Simulation summary

formula; method; remark; result; experimental value
GaAs1−xSbx (x = 0.5)/AlAs1−xSbx (x = 0.6875) heterojunction, (001) orientation, at the in-plane lattice constant of InP; HSE06 + spin-orbit coupling; -; "electron barrier from the first layer into the second 0.367 eV; hole barrier from the first layer into the second 0.215 eV; computed first layer's gap 0.741 eV; computed second layer's gap 1.324 eV"; -
β-Ga2O3/β-Al0.75In0.5Ga0.75O3 on β-In0.25Ga1.75O3(010); a dielectric-dependent hybrid + spin-orbit coupling; -; "electron barrier from the first layer into the second 0.0699 eV; computed first layer's gap 4.86 eV; computed second layer's gap 4.94 eV"; -
InP/ZnxCd1−xSe (x = 0.1875) heterojunction, (110) orientation, at the in-plane lattice constant of InP; HSE06 + spin-orbit coupling; this method failed a lab check: barrier for electrons; electron barrier from the first layer into the second -0.214 eV; -
In0.1875Al0.125Ga0.6875As0.75P0.25/Al0.4375Ga0.5625As0.8125P0.1875 heterojunction, (001) orientation, at the in-plane lattice constant of GaAs; HSE06 + spin-orbit coupling; -; "electron barrier from the first layer into the second 0.234 eV; hole barrier from the first layer into the second 0.179 eV; computed first layer's gap 1.50 eV; computed second layer's gap 1.91 eV"; -
Al0.6875Ga0.3125As/GaAs on Al0.6875Ga0.3125As(001); HSE06 + spin-orbit coupling; -; "electron barrier from the first layer into the second -0.276 eV; hole barrier from the first layer into the second -0.411 eV; computed first layer's gap 1.968 eV; computed second layer's gap 1.281 eV"; -
InxAl1−xSb (x = 0.5625)/InxGa1−xSb (x = 0.1875) heterojunction, (110) orientation, at the in-plane lattice constant of InAs0.5625Sb0.4375; HSE06 + spin-orbit coupling; -; "electron barrier from the first layer into the second -0.649 eV; hole barrier from the first layer into the second -0.156 eV; computed first layer's gap 0.945 eV; computed second layer's gap 0.140 eV"; -
Ba0.5Sr0.5Zr0.25Sn0.75O3/SrSnO3 heterojunction, (001) orientation, at the in-plane lattice constant of KNbO3; a dielectric-dependent hybrid + spin-orbit coupling; this method failed a lab check: barrier for electrons; electron barrier from the first layer into the second -0.898 eV; -
InxGa1−xAs (x = 0.9375)/AlAs1−xSbx (x = 0.75) heterojunction, (001) orientation, at the in-plane lattice constant of GaSb; HSE06 + spin-orbit coupling; -; "electron barrier from the first layer into the second 1.223 eV; hole barrier from the first layer into the second -0.083 eV; computed first layer's gap 0.241 eV; computed second layer's gap 1.380 eV"; -
Si1−xGex (x = 0.25)/Si heterojunction, (110) orientation, at the in-plane lattice constant of Si; HSE06 + spin-orbit coupling; -; "electron barrier from the first layer into the second -0.060 eV; hole barrier from the first layer into the second 0.276 eV; computed first layer's gap 0.907 eV; computed second layer's gap 1.123 eV"; "the interface of Si with Si0.75Ge0.25: conduction band offset 0 eV (in size, film, strained, on unstrained Si (y = 0), error 60 meV, in situ x-ray photoemission); the interface of Si0.75Ge0.25 with Si: valence band offset 0.13 eV (Si0.75Ge0.25's edge is the higher)"
Ge/ZnS0.1875Se0.8125 on Ge(110); HSE06 + spin-orbit coupling; this method failed a lab check: barrier for electrons; electron barrier from the first layer into the second 0.0259 eV; -
Al0.5625Ga0.4375As/AlAs0.875Sb0.125 on GaAs(001); HSE06 + spin-orbit coupling; -; "electron barrier from the first layer into the second -0.290 eV; hole barrier from the first layer into the second -0.043 eV; computed first layer's gap 1.956 eV; computed second layer's gap 1.624 eV"; -
In0.4375Ga0.5625As0.4375Sb0.5625/In0.5Al0.5As0.5Sb0.5 heterojunction, (001) orientation, at the in-plane lattice constant of InAs; HSE06 + spin-orbit coupling; -; "electron barrier from the first layer into the second 0.445 eV; hole barrier from the first layer into the second 0.290 eV; computed first layer's gap 0.307 eV; computed second layer's gap 1.04 eV"; -
LaGaO3/KTaxNb1−xO3 (x = 0.5) heterojunction, (001) orientation, at the in-plane lattice constant of GdScO3; a dielectric-dependent hybrid + spin-orbit coupling; this method failed a lab check: barrier for electrons; electron barrier from the first layer into the second -2.21 eV; -
β-Ga2O3/β-Al0.5In0.25Ga1.25O3 on β-In0.25Ga1.75O3(010); a dielectric-dependent hybrid + spin-orbit coupling; -; "electron barrier from the first layer into the second 0.254 eV; computed first layer's gap 4.856 eV; computed second layer's gap 5.067 eV"; -
In0.625Ga0.375As0.1875P0.8125/In0.25Al0.75As0.875P0.125 heterojunction, (001) orientation, at the in-plane lattice constant of InP; HSE06 + spin-orbit coupling; -; "electron barrier from the first layer into the second 0.425 eV; hole barrier from the first layer into the second 0.0900 eV; computed first layer's gap 1.19 eV; computed second layer's gap 1.71 eV"; -
InxGa1−xAs (x = 0.5625)/In0.5625Al0.25Ga0.1875As heterojunction, (001) orientation, at the in-plane lattice constant of InAs; HSE06 + spin-orbit coupling; -; "electron barrier from the first layer into the second 0.250 eV; hole barrier from the first layer into the second 0.151 eV; computed first layer's gap 0.208 eV; computed second layer's gap 0.609 eV"; -